HSE run on amorphous Si42.86N57.14, Ge_Si defect (remark: this method failed its lab check in oxides; a learned potential made the glass; the carrier often lies away from the defect) finished: site-to-site spread (1σ) of the (+1/0) transition level above the valence band maximum = 0.13 eV, site-to-site spread (1σ) of the (0/-1) transition level above the valence band maximum = 0.26 eV, site-to-site spread (1σ) of the (-1/-2) transition level above the valence band maximum = 0.47 eV, site-to-site spread (1σ) of the (0/-2) transition level above the valence band maximum = 0.31 eV
HSE run on amorphous Te33.33O66.67, C_O defect (remark: this method failed its lab check; a learned potential made the glass) finished: site-to-site spread (1σ) of the (+2/0) transition level above the valence band maximum = 0.32 eV, site-to-site spread (1σ) of the (0/-2) transition level above the valence band maximum = 0.19 eV
HSE run on amorphous Na2Si2O5, V on Si's site (remark: this method failed its lab check; a learned potential made the glass; HSE06 spreads holes too much in silica) finished: site-to-site spread (1σ) of the (+1/0) transition level above the valence band maximum = 0.38 eV, site-to-site spread (1σ) of the (0/-1) transition level above the valence band maximum = 0.57 eV
HSE run on amorphous Hf18.18Si18.18O45.45N18.18, Cl_O defect (remark: this method failed its lab check in oxides; a learned potential made the glass; the carrier often lies away from the defect) finished: site-to-site spread (1σ) of the (+1/0) transition level above the valence band maximum = 0.38 eV, site-to-site spread (1σ) of the (0/-1) transition level above the valence band maximum = 0.58 eV, site-to-site spread (1σ) of the (+1/-1) transition level above the valence band maximum = 0.36 eV
HSE run on amorphous Sc40O60, Li_i defect (remark: this method failed its lab check; a learned potential made the glass; the carrier often lies away from the defect) finished: site-to-site spread (1σ) of the (+1/0) transition level above the valence band maximum = 0.07 eV
HSE run on amorphous MgAl2O4, Hf on Al's site (remark: this method failed its lab check; a learned potential made the glass) finished: site-to-site spread (1σ) of the (+1/0) transition level above the valence band maximum = 0.37 eV, site-to-site spread (1σ) of the (0/-1) transition level above the valence band maximum = 0.37 eV, site-to-site spread (1σ) of the (+1/-1) transition level above the valence band maximum = 0.19 eV